Simulation summary

Sn incorporated into Al₂₆Ga₂₂N₄₈ by VASP (PBEsol, Makov-Payne) → (+/−) depth -0.227 eV, correlation energy U 0.541 eV
Se incorporated into Al₃₆Ga₇In₅N₄₈ by VASP (PBEsol, Makov-Payne) → (+/−) depth -0.316 eV, optical ionisation energy 0.459 eV
C in Al33Ga13B2N48 at −2% strain by VASP (PBEsol, Makov-Payne) → (+/−) depth 0.356 eV, optical ionisation energy 1.68 eV